Q: What does r²SCAN with HSE06 band edges give for Ga_N in wurtzite gallium mononitride (P6₃mc) (in the growth that favours it most) (remark: further charges may be stable)?
A: The formation energy at the VBM for charge state +2 is 3.00 eV, the formation energy at the VBM for charge state +1 is 4.15 eV, the formation energy at the VBM for charge state 0 is 6.25 eV and the formation energy at the VBM for charge state -1 is 8.65 eV.